MgO, C_O
functional: r²SCAN with HSE06 band edges
(0/-) defect level above the top of the valence band: 3.88 eV
(0/-) defect level below the bottom of the conduction band: 2.66 eV
(-/2-) defect level above the top of the valence band: 5.12 eV
(-/2-) defect level below the bottom of the conduction band: 1.42 eV

Zr4Pd4In2BiSb [I-4, no. 82]
functional: r2SCAN
mean atomic volume: 21.8 Å³/atom

SrPdAgGa2 [P4/nmm, no. 129]
functional: r2SCAN
real part of the dielectric constant at a wavelength of 633 nm: -15
absorptive part ε_2 of the complex permittivity for 633 nm light: 11

ordered Sc0.25In0.25Al0.5N [C2/m, no. 12], pressurized to 6 GPa
functional: PET-OMat-S (machine-learned potential)
Tr(κ_L)/3 at 300 K: 14.09 W/m-K
average κ_L at 300 K (isotopically pure): 14.10 W/m-K